r2SCAN+rVV10 shifted to the HSE06 gap gives C4HClN2S2 in P2_1/c, No. 14 a refractive index at 589 nm (at 29° from a) of 1.77, a refractive index at 589 nm (at 45° from c) of 2.36 and a refractive index at 589 nm (along b) of 3.11.
r2SCAN shifted to the HSE06 gap + spin-orbit coupling predicts that AgBiGe2O6 in C2/c has a refractive index at 589 nm (nearly perpendicular to the bc plane) of 2.09, a refractive index at 589 nm (at 9° from c) of 2.09 and a refractive index at 589 nm (along b) of 2.11.
r2SCAN+U shifted to the HSE06 gap predicts that CaMnP4O12 in C2/c, No. 15 has a refractive index at 589 nm (at 45° from a) of 1.58, a refractive index at 589 nm (along b) of 1.59 and a refractive index at 589 nm (at 15° from c) of 1.60.
r2SCAN+U+rVV10 shifted to the HSE06 gap gives KZnCrCl6 in P-31c a refractive index at 589 nm (across c) of 1.82 and a refractive index at 589 nm (along c) of 1.78.